First-principles data

| crystal | symmetry | system | functional | remark | electronic heat capacity coefficient [mJ/(mol K²)] |
|---|---|---|---|---|---|
| Mo3S4Se2 | Cm | in the Hf3S4Se2 lattice | PBEsol+DMFT | - | 32.751 |
| Fe3InSnPb | Amm2 | - | PBEsol+DMFT | - | 215.40 |
| VNbCN | C2/m | at 9 GPa | PBEsol+DMFT | - | 4.288 |
| NiSbTe(001) | P2_13 | 9.4 Å slab | PBEsol+DMFT | - | 4.449 |
| V2ZnN(10-10) | P6_3/mmc | 5.0 Å slab | PBEsol+DMFT | - | 10.208 |
| V4SnB2Se | P-6m2 | in the V4SnC2Se lattice | PBEsol+DMFT | - | 12.856 |
| Fe3CoNi | R3m | - | PBEsol+DMFT | not the ground state | 67.80 |
| Ru3Rh2Ag | P3m1 | - | PBEsol+DMFT | - | 19.650 |
| Cr3Ga | Fm-3m | - | PBEsol+DMFT | - | 15.920 |
| NbAl5 | R32 | - | PBEsol+DMFT | - | 3.444 |
| NiCu3(11-20) | P-6m2 | 3.7 Å slab | PBEsol+DMFT | - | 35.784 |
| V3GeN2 | P6_3/mmc | in the Ti3GeN2 lattice | PBEsol+DMFT | - | 27.012 |
| full-Heusler TiMn2Al | - | - | PBEsol+DMFT | - | 53.52 |
| Co3CuAl3 | R3m | - | PBEsol+DMFT | - | 56.749 |
| Pd3Cu | Pmmm | - | PBEsol+DMFT | - | 15.960 |
| Ni5Cd | P4/mmm | - | PBEsol+DMFT | - | 92.70 |